Computed values

CaO3Zn2 (P3m1, no. 156) by r²SCAN (remark: the magnetic order is undecided) → net magnetic moment 0.03 μB per formula unit
α-anhydrous cadmium sulfate by GGA-PBE → net magnetic moment 0.00 μB per formula unit
Pb2FeTaO6 (lead ferrotantalate) (I4/m, no. 87) by GGA-PBEsol (remark: not the ground state) → net magnetic moment 5.0 μB per formula unit
AlFe4Gd (P6/mmm, no. 191) by PBE+U → net magnetic moment 0.22 μB per formula unit